Computed values

DFT (r2SCAN) run on ReGe2 in #62, (111) surface plane finished: γ_surf = 1.15 J m⁻²
DFT (r2SCAN) run on lanthanum(III) molybdate in #15, (021) surface plane finished: γ_surf = 0.54 J m⁻²
DFT (PBEsol) run on L12 Pt3In, (311) surface plane, slab thickness = 7.2 Å finished: γ_surf = 1.89 J m⁻²
DFT (r2SCAN) run on GdGa3(BO3)4 in R32, (01-12) surface finished: γ_surf = 1.52 J m⁻²
r2SCAN+rVV10 run on cadmium(II) chloride in #122, (111) surface plane finished: γ_surf = 0.29 J m⁻²
PET-OMat-S (machine-learned potential) run on MnPtF6 in #148, (10-10) surface plane, slab thickness = 6.0 Å (remark: not the ground state) finished: γ_surf = 0.55 J m⁻²
DFT (r2SCAN) run on Pd4Si in Cmmm, (110) surface, ending in Pd over Pd and Si finished: γ_surf = 1.47 J m⁻²
DFT (LDA) run on CrRh2 in #194, (0001) surface plane, slab thickness = 12.7 Å (remark: doubtful: it includes the strain energy of another functional's geometry) finished: γ_surf = 1.81 J m⁻²
DFT (r2SCAN) run on Y3Al in #221, (111) surface plane finished: γ_surf = 1.02 J m⁻²
DFT (r2SCAN) run on MgCoZn in #74, (101) surface plane finished: γ_surf = 1.48 J m⁻²
DFT (r2SCAN) run on TaVC2 in #166, (10-14) surface plane finished: γ_surf = 1.52 J m⁻²
DFT (r2SCAN) run on layered LiRhO2 in #166, (10-14) surface plane, outermost layer LiRhO2, subsurface LiRhO2 finished: γ_surf = 1.29 J m⁻²
DFT (r2SCAN) run on CePaC2 in #166, (10-14) surface plane finished: γ_surf = 0.90 J m⁻²
DFT (r2SCAN) run on V3Re4Al in I4/mmm, (100) surface finished: γ_surf = 3.18 J m⁻²
DFT (r2SCAN) run on LaCO in #12, (001) surface plane, outermost layer O, subsurface La finished: γ_surf = 0.91 J m⁻²
DFT (r2SCAN) run on Fe2CoAl in P4/nmm, (113) surface finished: γ_surf = 2.41 J m⁻²